{"formula": "BaMg2AgSi", "sg": "I4mm", "xc": "DFT-PBEsol", "cell volume [Å³]": 244.1, "number of formula units Z": 2, "volume per atom [Å³]": 24.41}